Computed values

formula  symmetry  functional  result
Li₂TiSe₃  C2/m, no. 12  r2SCAN meta-GGA  unit-cell volume (Z = 4) 459.4 Å³; volume per atom 19.14 Å³
Ga₂Al₂Te₃Se₃  Cm, no. 8  rVV10  unit-cell volume 540.1 Å³; number of formula units Z 2
In₂B₂P₃Sb  R3m, no. 160  PET-OMAD-S (machine-learned potential)  unit-cell volume (hexagonal axes, 24 atoms) 472.6 Å³
CsAu₂Bi  I4₁/amd, no. 141  r²SCAN+rVV10  unit-cell volume 615.4 Å³; number of atoms in the cell 16
ordered ZrCuGe₀.₅Si₀.₅As  P4̄m2, no. 115  r2SCAN meta-GGA  unit-cell volume 131.2 Å³; number of atoms in the cell 8; volume per atom 16.40 Å³
Cr3Sn  Pm-3n  DFT (PBEsol)  unit-cell volume (Z = 2) 106.0 Å³; volume per atom 13.24 Å³
Hf2ZrVO8  Pmm2  DFT (PBE)  unit-cell volume (Z = 1) 131.1 Å³
layered Cs₃Sb₂I₉  -  HSEsol  unit-cell volume 628.6 Å³; number of atoms in the cell 14; volume per atom 44.90 Å³
NbSiC₂  R3m, no. 160  r2SCAN meta-GGA  unit-cell volume (hexagonal axes, 12 atoms) 147.5 Å³
PbFCl-type YOCl  -  DFT (PBEsol)  unit-cell volume (6 atoms) 98.13 Å³; volume per atom 16.35 Å³
Co2Ni3Cu2  R3m  PET-OMat-S (machine-learned potential)  unit-cell volume (hexagonal axes, 21 atoms) 232.0 Å³; volume per atom 11.05 Å³
Ru₂Ni₃  Immm, no. 71  DFT (PBEsol)  unit-cell volume (Z = 2) 116.1 Å³; volume per atom 11.61 Å³
LaPb₃Te₄  Pm3̄m, no. 221  DFT (PBEsol)  unit-cell volume 270.3 Å³; number of atoms in the cell 8; volume per atom 33.79 Å³
ScMg₂  P6₃/mmc, no. 194  r2SCAN meta-GGA  unit-cell volume (6 atoms) 142.2 Å³
SnGe₄S₄Se  R3m, no. 160  PBE+rVV10L  unit-cell volume (hexagonal axes) 646.7 Å³; number of formula units Z 3
Ti4Ge2SnPb  P2/m  r2SCAN meta-GGA  unit-cell volume 156.8 Å³; number of atoms in the cell 8